Simulation summary

When Ti2N in contact with SiGe(001) is calculated with r2SCAN with HSE06 band edges (remark: this method failed its lab check), the electron injection barrier is 0.65 eV and the hole injection barrier is 0.38 eV.
We ran r2SCAN+rVV10 on orthorhombic NbB(001) deposited on cubic CaO(100) and found that its shortest distance across the interface is 2.12 Å and its interfacial dipole is 2.19 eV.
We ran r2SCAN with HSE06 band edges on N_O in rhombohedral Ba2BiSbO6 in R-3, rhombohedral and found that its (0/-) level relative to the valence band maximum is 0.77 eV and its (0/-) level's depth below the conduction band minimum is 2.10 eV.
When orthorhombic Sc5CoAu2 in Pbam, orthorhombic is calculated with DFT-r2SCAN, the density of states at the Fermi energy is 0.61 per eV per atom.